Computed values

Task: estimate the r2SCAN+SOC result for positive charge carriers (holes) in CaSn5Te6 [C2/m] (remark: The undoped crystal's own electrons and holes change the coefficient by 10 μV/K or more up to 10¹⁸ per cm³ at 600 K and up to 10¹⁹ at 900 K, and the second set's often at heavier doping and lower temperature too. Those values hang on the gap, and on giving electrons and holes the same relaxation time. r2SCAN usually makes a gap too narrow. HSE06 gives these bands a gap of 0.51 eV).
Answer: Seebeck coefficient at 900 K (doping 1e+18 per cm³) 96 μV/K, Seebeck coefficient at 900 K (doping 1e+19 per cm³) 311 μV/K, Seebeck coefficient at 900 K (doping 1e+20 per cm³) 225 μV/K and Seebeck coefficient at 900 K (doping 1e+21 per cm³) 89 μV/K

Task: estimate the HSE06+D3 result for C12H6N2O2S [P21/c].
Answer: electron effective mass 5.05 electron masses

Q: What does r2SCAN give for AgZn6Ga5 [Pmmm] (remark: elastically unstable)?
A: The elastic constant (C44) is -2.9 GPa, the elastic constant (C55) is 8.7 GPa and the elastic constant (C66) is 5.9 GPa.

Q: What does r2SCAN give for LiTl2PSe4 [I-4]?
A: The r2SCAN gap without the coupling is 1.77 eV.

Q: What does HSE06 give for the (001) surface of Sr2Sc2O5 [C2/m] (11.1 Å film)?
A: The mean distance to the nearest neighbour is 2.077 Å, the distance between the film's outermost nuclei is 9.920 Å and the shortest distance between two atoms is 1.831 Å.

Task: estimate the G0W0+BSE result for CO2 (carbon dioxide) [P42/mnm] (started as P42/mnm).
Answer: binding energy of the lowest direct exciton 4.693 eV and refractive index at 589 nm with excitons 1.486
In experiments on CO2 (solid, Pa-3), the refractive index is 1.41 (at 589 nm).

Q: What does r2SCAN+SOC give for Ti2VNi9 [P4/mmm]?
A: The orbital moments (spins along c, V) is -0.018 μB and the orbital moments (spins along a, V) is -0.014 μB.

Q: What does r2SCAN+rVV10, against HSE06's band edges give for Ga_{Ge} in Cu2Zn2Ge3I12 [C2/m]?
A: The defect's donor level, below the conduction-band bottom is 1.84 eV, the defect's acceptor level, above the valence-band top is 1.07 eV and the defect's deepest level, from the nearer band edge is 1.07 eV.